Calculated properties

With r2SCAN+rVV10, we obtain for BaSrCu3 in P3m1 a principal component of the electric field gradient at the barium site of -11.9 ×10²¹ V/m², a Ba quadrupolar asymmetry parameter ηQ of 0.00, a Ba quadrupolar coupling magnitude of 67.7 MHz, a highest ν_NQR(Ba) of 33.9 MHz, a principal component of the electric field gradient at the strontium site of -3.05 ×10²¹ V/m² and a Sr quadrupolar asymmetry parameter ηQ of 0.00.
Calculations on Cu2CdSiTe2S2 in Fmm2 with r²SCAN yield a principal component of the electric field gradient at the silicon site of -0.092 ×10²¹ V/m², a Si quadrupolar asymmetry parameter ηQ of 0.33, a principal component of the electric field gradient at the tellurium site of 36.9 ×10²¹ V/m², a Te quadrupolar asymmetry parameter ηQ of 0.79, a principal component of the electric field gradient at the sulfur site of 10.1 ×10²¹ V/m² and a S quadrupolar asymmetry parameter ηQ of 0.32.
With r2SCAN+U+rVV10, we obtain for KCaVCl6 in P-31c a principal component of the electric field gradient at the chlorine site of 8.60 ×10²¹ V/m², a Cl quadrupolar asymmetry parameter ηQ of 0.49, a Cl quadrupolar coupling magnitude of 17.0 MHz and a highest ν_NQR(Cl) of 8.84 MHz.
With r2SCAN+rVV10, we obtain for C20H20N4O6S2 in P-1 a principal component of the electric field gradient at the sulfur site of 0.77 ×10²¹ V/m², a S quadrupolar asymmetry parameter ηQ of 0.85, a S quadrupolar coupling magnitude of 1.29 MHz and a highest ν_NQR(S) of 0.720 MHz.
With r²SCAN, we obtain for La12Co5Zn in Immm a principal component of the electric field gradient at the zinc site of 1.68 ×10²¹ V/m², a Zn quadrupolar asymmetry parameter ηQ of 0.21, a Zn quadrupolar coupling magnitude of 4.96 MHz and a highest ν_NQR(Zn) of 1.47 MHz.
With r²SCAN, we obtain for Hf6MoFe5 in Cmmm a principal component of the electric field gradient at the molybdenum site of -1.28 ×10²¹ V/m², a Mo quadrupolar asymmetry parameter ηQ of 0.36, a Mo quadrupolar coupling magnitude of 0.683 MHz and a highest ν_NQR(Mo) of 0.200 MHz.
With r²SCAN, we obtain for Ba2IrPdAl4 in Amm2 a principal component of the electric field gradient at the palladium site of 8.45 ×10²¹ V/m², a Pd quadrupolar asymmetry parameter ηQ of 0.05, a Pd quadrupolar coupling magnitude of 135 MHz and a highest ν_NQR(Pd) of 40.4 MHz.
Calculations on C10H18N2O7Zn in P-1 with r2SCAN+rVV10 yield a principal component of the electric field gradient at the zinc site of -3.49 ×10²¹ V/m², a Zn quadrupolar asymmetry parameter ηQ of 0.39, a Zn quadrupolar coupling magnitude of 10.3 MHz and a highest ν_NQR(Zn) of 3.00 MHz.
Calculations on Ti2WSn in P4/mmm with r²SCAN yield a principal component of the electric field gradient at the titanium site of -1.06 ×10²¹ V/m², a Ti quadrupolar asymmetry parameter ηQ of 0.00, a Ti quadrupolar coupling magnitude of 6.31 MHz, a highest ν_NQR(Ti) of 1.35 MHz, a principal component of the electric field gradient at the tungsten site of 23.7 ×10²¹ V/m² and a W quadrupolar asymmetry parameter ηQ of 0.00.
With r²SCAN, we obtain for Sr2Rh2Zn in Immm a principal component of the electric field gradient at the zinc site of 8.76 ×10²¹ V/m², a Zn quadrupolar asymmetry parameter ηQ of 0.55, a Zn quadrupolar coupling magnitude of 25.8 MHz and a highest ν_NQR(Zn) of 7.37 MHz.
Calculations on Rh2CuZn6 in C2/m with r²SCAN yield a principal component of the electric field gradient at the rhodium site of -3.97 ×10²¹ V/m², a Rh quadrupolar asymmetry parameter ηQ of 0.30, a principal component of the electric field gradient at the copper site of 4.48 ×10²¹ V/m², a Cu quadrupolar asymmetry parameter ηQ of 0.10, a Cu quadrupolar coupling magnitude of 23.8 MHz and a highest ν_NQR(Cu) of 11.9 MHz.
Calculations on Ca2YPaN4 in P2/m with r²SCAN yield a principal component of the electric field gradient at the yttrium site of 5.44 ×10²¹ V/m², an Y quadrupolar asymmetry parameter ηQ of 0.67, a principal component of the electric field gradient at the protactinium site of 31.0 ×10²¹ V/m² and a Pa quadrupolar asymmetry parameter ηQ of 0.07.